GW (G0W0 from r2SCAN) predicts that Ti8O13 [R-3] has a quasiparticle weight at valence top of 0.59 and a quasiparticle weight at conduction bottom of 0.61. GW (G0W0 from r2SCAN) gives Ba2Cu2CoO2S2 [I4/mmm] a quasiparticle weight at valence top of 0.71 and a quasiparticle weight at conduction bottom of 0.65. GW (G0W0 from HSE06) predicts that stannite Cu2CdGeSe4 [I-42m] has a quasiparticle weight at valence top of 0.74 and a quasiparticle weight at conduction bottom of 0.78.